{"formula": "BeSe", "sg": "No. 129", "xc": "rev-vdW-DF2", "magnetic moment [μB/formula unit]": 0.00}
{"formula": "Sr4Mo3O10", "sg": "Immm", "xc": "r2SCAN+U", "total spin moment [μB per formula unit]": 0.00}
{"formula": "PbHf2C MAX phase", "xc": "r2SCAN meta-GGA", "net moment per formula unit [μB]": 0.00}
{"formula": "SnZr2SrS6", "sg": "No. 26", "xc": "r2SCAN meta-GGA", "magnetic moment [μB per formula unit]": 0.00}
{"formula": "TaPr2LiO6", "sg": "No. 14", "xc": "r2SCAN meta-GGA", "remark": "4f moments left out", "total magnetic moment [μB per formula unit]": 0.00}
{"formula": "IrAc2", "sg": "No. 62", "xc": "r2SCAN meta-GGA", "magnetic moment [μB/formula unit]": 0.00}
{"formula": "Gd2CaTe4", "sg": "No. 12", "xc": "r2SCAN+rVV10", "total spin moment [μB/formula unit]": 0.00}
{"formula": "Ga3Co2Ti3", "sg": "No. 193", "xc": "GGA-PBEsol", "total magnetic moment [μB/formula unit]": 0.00}
{"formula": "NiPt2Pd", "sg": "P4/mmm", "xc": "DFT-LDA", "total spin moment per formula unit [μB]": 0.00}
{"formula": "Rb3UPu3S8", "sg": "R-3m", "xc": "r2SCAN+rVV10", "magnetic moment [μB per formula unit]": 17.00}
{"formula": "NbFeO4", "sg": "No. 12", "xc": "r2SCAN meta-GGA", "net moment m per formula unit [μB]": 0.00}
{"formula": "FeCoAl2", "sg": "P4/mmm", "xc": "DFT-LDA", "remark": "doubtful", "net magnetic moment [μB per formula unit]": 0.58}
{"formula": "Cr2Sr3O8", "sg": "No. 166", "xc": "PBE0", "net magnetic moment [μB per formula unit]": 2.00}
{"formula": "Fe5Sc", "sg": "No. 191", "xc": "GGA-PBEsol", "remark": "another spin order may be lower", "total spin moment per formula unit [μB]": 8.51}
{"formula": "cubic Laves phase Mo2Zr", "xc": "SCAN", "total magnetic moment [μB per formula unit]": 0.00}
{"formula": "Mn7Ni8Al5", "sg": "R3m", "xc": "r2SCAN meta-GGA", "total spin moment [μB per formula unit]": 15.45}
{"formula": "Pd2MnO6", "sg": "No. 162", "xc": "TASK", "net moment per formula unit [μB]": 3.00}
{"formula": "YLiH4", "sg": "No. 112", "xc": "r2SCAN meta-GGA", "magnetic moment [μB per formula unit]": 0.00}
{"formula": "Co6Mn5Ge", "sg": "No. 71", "xc": "r2SCAN meta-GGA", "net moment per formula unit [μB]": 21.0}
{"formula": "α-MnS", "xc": "r2SCAN0", "remark": "in its own antiferromagnetic order", "magnetic moment [μB per formula unit]": 0.00}
{"formula": "Zn4MgTe5", "sg": "No. 156", "xc": "r2SCAN+rVV10", "magnetic moment per formula unit [μB]": 0.00}
{"formula": "AcAlN2", "sg": "P21/c", "xc": "r2SCAN+rVV10", "magnetic moment [μB/formula unit]": 0.00}
{"formula": "HfOS", "sg": "No. 166", "xc": "r2SCAN+rVV10", "total magnetic moment [μB/formula unit]": 0.00}
{"formula": "NiCo4Fe", "sg": "No. 156", "xc": "GGA-PBEsol", "remark": "another spin order may be lower", "magnetic moment [μB per formula unit]": 9.16}